Simulation summary

r2SCAN meta-GGA gives hexagonal SrMgZn (space group P$\bar{6}$2m, hexagonal) a states at the Fermi level per eV per atom of its element (Sr 4d) of 1.02 and a states at the Fermi level per eV per atom of its element (Zn 3d) of 0.004. DFT (PBEsol) predicts that tetragonal ZrTi$_{3}$Ge$_{2}$(100) (space group I4mm, tetragonal) (7.4-Å-thick slab) has a work function of 3.89 eV.